CaFeOS (P63mc) by DFT (r2SCAN) → magnitude of CQ(S) 2.38 MHz, max. NQR freq. (S) 1.20 MHz
CaZn2(PO4)2 (P-1), (100) slab, 3 O termination above ZnO, from the bulk band edges by hybrid DFT (HSE06) → CBM depth below vacuum 2.99 eV
Cd(NH3)2B6O10N2H6 (Fdd2), (100) surface, ending in O (out of CdN2O2) over B (out of NH3BO), O, B, half a plane of H, half a plane of O, half a plane of H, NH3O (out of NH3BO), HB, CdN2O (out of CdN2O2) and HB, from the bulk band edges by hybrid DFT (HSE06) → CBM depth below vacuum 2.12 eV
Al5GaPN2Sb3 (Cm) by LAK → density of electronic states g(E) within roughly 0.4 eV on either side of the Fermi level 0.081 states/eV per atom